Simulation summary

Formula, Space group, Case, Theory, Result
SnGaPd14, "P4/mmm, tetragonal", -, r2SCAN meta-GGA, Pd–Ga nearest-neighbor distance 2.72 angstrom; nearest-neighbour Pd–Pd distance 2.74 angstrom; Pd–Sn nearest-neighbor distance 2.75 angstrom
SrRb2Br4, "Pbam, orthorhombic", -, r2SCAN+rVV10 shifted to the HSE06 gap, RI (long-wavelength limit) 1.65; optical dielectric constant 2.73; index of refraction at 589 nm 1.68; double refraction at long wavelengths 0.006; Δn(589 nm) 0.007; Abbe coefficient 38
Zr2InN, P63/mmc, "(10-10) surface, ending in half a plane of N over Zr2In", r2SCAN meta-GGA, outward shift δz of outer N atoms with respect to mid-slab -0.30 angstrom
AgCu7, "Fm-3m, cubic", -, r2SCAN meta-GGA, F_vib(50 K) 29 meV/atom; F_vib(100 K) 25 meV/atom; F_vib(200 K) 6 meV/atom; F_vib(298 K) -24 meV/atom; F_vib(600 K) -159 meV/atom; F_vib(1000 K) -399 meV/atom